{"formula": "MnFeCoNi", "sg": "Pmm2", "xc": "PET-OMat-S (machine-learned potential)", "cell volume V [Å³]": 42.84, "number of atoms in the cell": 4, "volume per atom [Å³]": 10.71}